Computed values

[r2SCAN meta-GGA] Mg3Se2S (space group Cc): formation energy = -1.52 eV per atom
[r2SCAN meta-GGA] La3MgAg2 (space group P4/mmm): states at the Fermi level = 0.81 per eV per atom
[r2SCAN meta-GGA] MgZn2Se3 (space group Cc) (remark: signs depend on the cell's orientation): Pockels coefficient (r51) = -1.04 pm/V, Pockels coefficient (r13) = -0.98 pm/V, Pockels coefficient (r31) = -0.01 pm/V, Pockels coefficient (r53) = -0.01 pm/V
[r2SCAN meta-GGA] Co3ZnIn2 (space group P4/mmm): states at the Fermi level = 0.34 per eV per atom
[r2SCAN meta-GGA] Fe4AlGe (space group Pmc21): field gradient Vzz (Al) = -1.35 ×10²¹ V/m², field gradient's asymmetry (Al) = 0.18, quadrupole coupling size (Al) = 4.79 MHz, highest NQR line (Al) = 1.43 MHz, field gradient Vzz (Ge) = -3.27 ×10²¹ V/m², field gradient's asymmetry (Ge) = 0.28
[r2SCAN+rVV10] C24H24FeN6O2Se2 (space group P-1): nearest neighbours (H–O) = 1.01 Å, nearest neighbours (H–C) = 1.08 Å, nearest neighbours (N–C) = 1.18 Å, nearest neighbours (C–C) = 1.38 Å, nearest neighbours (C–Se) = 1.77 Å, nearest neighbours (N–Fe) = 2.05 Å
[rSCAN] Be5Ti (space group P6/mmm): computed band gap = 0.00 eV
[SevenNet-0 (machine-learned potential)] Hf2ZrCu (space group P4/mmm): shear modulus (Hill average) = 20.22 GPa, Young's modulus (Hill average) = 57.52 GPa, elastic constant C11 = 145.8 GPa, elastic constant C12 = 109.8 GPa, elastic constant C13 = 112.8 GPa, elastic constant C33 = 147.0 GPa